Computed values

At the r2SCAN with spin–orbit coupling level, CoRh6Ga intermetallic [#12] shows a m_orb(Co) for M ∥ b of 0.083 μ_B.

At the r2SCAN with spin–orbit coupling level, the rubidium silver gadolinium chloride Rb2AgGdCl6 [#225] shows a Gd orbital moment for magnetization along the a axis of 0.014 μ_B.

According to r2SCAN with spin–orbit coupling, YCo3B2 [P6/mmm] has an orbital magnetic moment of cobalt with spins along [120] of 0.024 μ_B.

At the r2SCAN with spin–orbit coupling level, MgTi2Co3 intermetallic [#123] shows a μ_orb of Ti (spins ∥ c) of -0.010 μ_B.

At the r2SCAN with spin–orbit coupling level, the scandium cobalt platinum carbide Sc2CoPtC [#123] shows a μ_orb of Pt (spins ∥ c) of 0.072 μ_B.

At the r2SCAN with spin–orbit coupling level, Nb4MoFe intermetallic [#123] shows a μ_orb of Fe (spins ∥ c) of 0.039 μ_B and a Fe orbital moment for magnetization along the a axis of 0.040 μ_B.

According to r2SCAN with spin–orbit coupling, ScCoNiZn intermetallic [#216] has a μ_orb of Co (spins ∥ c) of 0.046 μ_B, a μ_orb of Ni (spins ∥ c) of 0.022 μ_B, a Co orbital moment for magnetization along the a axis of 0.047 μ_B and a Ni orbital moment for magnetization along the a axis of 0.016 μ_B.